First-principles data

r2SCAN with HSE06 band edges predicts that a F-on-O substitution (F(O)) in orthorhombic perovskite PbZrO3 (Pbam) (4g site at (0.2, 0.9, 0), under growth conditions most favorable to the defect) (remark: further charges may be stable) has a formation energy E_f of the defect with charge +1 for a Fermi level at the top of the valence band of -1.88 eV and a formation energy E_f of the defect with charge -1 for a Fermi level at the top of the valence band of 5.23 eV.
r2SCAN with HSE06 band edges predicts that a Zr-on-Sc substitution (Zr(Sc)) in Sc2In4O9 (P-3c1) (growth conditions giving the lowest defect formation energy) (remark: further charges may be stable) has a formation energy E_f of the defect with charge +1 for a Fermi level at the top of the valence band of -3.04 eV and a formation energy E_f of the defect with charge 0 for a Fermi level at the top of the valence band of 0.95 eV.
r2SCAN+rVV10 with HSE06 band edges predicts that a Mg antisite on the In site (Mg(In)) in MgIn2SnAs4 (I-42m) (growth conditions giving the lowest defect formation energy) has a formation energy E_f of the defect with charge 0 for a Fermi level at the top of the valence band of 0.96 eV and a formation energy E_f of the defect with charge -1 for a Fermi level at the top of the valence band of 0.99 eV.
r2SCAN+rVV10 with HSE06 band edges gives a vacancy on the P sublattice (V(P)) in Ge2P2S6 (Pc) (Wyckoff position 2a at (0.83, 0.14, 0.23), chemical potentials most favourable to the defect) (remark: further charges may be stable) a formation energy E_f of the defect with charge -3 for a Fermi level at the top of the valence band of 6.49 eV.